[vdW-DF-cx] L12 trinickel aluminide: cell volume = 43.96 Å³, number of formula units Z = 1
[r²SCAN] Ce2PaUN4 (P2/m): cell volume = 125.5 Å³, number of atoms in the cell = 8, volume per atom = 15.69 Å³
[r²SCANh] NaAg7Rh8S16 (Cm): cell volume = 1235 Å³, number of atoms in the cell = 64
[r²SCAN] Fe5Ge7 (I4mm) (remark: doubtful): cell volume (Z = 2) = 353.9 Å³
[OFR2] Y2PdAg (P4/mmm): cell volume = 88.09 Å³, number of formula units Z = 1, volume per atom = 22.02 Å³
[r²SCAN+rVV10] W4Se3STe4 (Pm): cell volume = 274.4 Å³, number of formula units Z = 1
[PET-OMAD-S (machine-learned potential)] YAu4 (I4/mmm): cell volume = 195.9 Å³, number of formula units Z = 2
[r²SCAN] Zr4Rh4InGa3 (Imm2): cell volume = 416.6 Å³, number of formula units Z = 2, volume per atom = 17.36 Å³
[r²SCAN] TiVGeSi3 (P3_112): cell volume = 245.9 Å³, number of atoms in the cell = 18, volume per atom = 13.66 Å³
[SevenNet-l3i5 (machine-learned potential)] erbium tantalate (I-4m2): cell volume = 177.5 Å³, number of atoms in the cell = 12, volume per atom = 14.79 Å³
[GGA-PBEsol] Li2AuSn (F-43m): cell volume (Z = 4) = 266.7 Å³
[MACE-MPA-0 (machine-learned potential)] Ta4AlW5 (P4/mmm): cell volume = 166.7 Å³, number of formula units Z = 1, volume per atom = 16.67 Å³